{"formula": "monoclinic YVF7", "sg": "P2_1/c, No. 14", "xc": "r2SCAN+U", "dE_g/dP [meV/GPa]": -18.1, "theoretical V(dE_g/dV) [eV]": 0.95, "theoretical direct-gap volume deformation potential aV [eV]": 1.06, "d ln μ/d ln V of the magnetic moment μ": 0.17, "inverse volume compressibility [GPa]": 52.3}